First-principles data

At the r2SCAN+rVV10 level, Sr₃GeS₄ (space group Pmmm) shows a cell volume per atom of 25.5 Å^3/atom. At the r2SCAN level, PaBaTl₂F₈ (space group I-4m2) shows a m_e* of 48.00 m_0. At the r2SCAN+rVV10 shifted to the HSE06 gap level, BaCuTaS4 (space group P21/m) shows an index of refraction at 589 nm for light polarized 34° from the c-axis of 2.57, an index of refraction along b at a wavelength of 589 nm of 2.59 and an index of refraction at 589 nm along a principal axis tilted 17° from a of 2.82. At the r2SCAN+rVV10 level, tetragonal InGaAs₂(112) [zincblende (110)] deposited on tetragonal AlGaAs₂(112) [zincblende (110)], fit 2 shows a work of separation of 1.67 J m-2, a minimum film–substrate interatomic distance of 2.43 angstrom and a dipole at the interface of -0.10 eV. At the r2SCAN level, Y₂S₃ (space group R-3c) shows a ΔE_f of -2.39 eV/atom. Experiment gives Y2S3 (P21/m) a formation enthalpy of -1180 kJ/mol (298 K). According to r2SCAN, RuNb₁₅ (space group Pm-3m) has an interband contribution to ε_2 at 3 eV of 18 and an interband contribution to ε_2 at 5 eV of 18. At the r2SCAN+rVV10 level, CdAgNaSe₂ (space group P3m1) shows a m_e* (DOS) of 0.11 m_0, a 300 K effective density of conduction-band states N_C of 9.2e+17 cm⁻³, an E_CB2 − E_CB1 of 1.72 eV, a hole effective mass m_p* of 0.83 m_0, a hole density-of-states effective mass of 2.0 m_0 and an effective density of states at the valence band edge at room temperature of 7e+19 cm⁻³. According to r2SCAN+rVV10, CrBa₅N₅ (space group C2/m) has a per-axis rms displacement of Ba atoms from equilibrium at 0 K of 0.039 angstrom, a per-axis rms displacement of Cr atoms from equilibrium at 0 K of 0.038 angstrom and a per-axis rms displacement of N atoms from equilibrium at 0 K of 0.065 angstrom. According to r2SCAN+rVV10, PbK₂Te₂ (space group Cmc2₁) has a total magnetic moment per atom of 0.00 μ_B/atom. At the r2SCAN+rVV10 level, Ca₂SrN (space group R-3m) shows a worst-axis resistivity scaling figure of merit ρ_0 × λ of 109 ×10⁻¹⁶ Ω m². According to r2SCAN, Ta2MnAl3 (space group P63/mmc) has a nearest-neighbour Al–Al distance of 2.52 angstrom, a d_NN(Mn–Al) of 2.52 angstrom and a d_NN(Ta–Al) of 2.92 angstrom. According to HSE06, Co2NbSi2 (space group I4/mmm) (+2.4% biaxial strain in the (100) plane, other dimensions held) has a lowest optical-branch frequency at the BZ center (negative for an imaginary mode) of 127.9 cm⁻¹.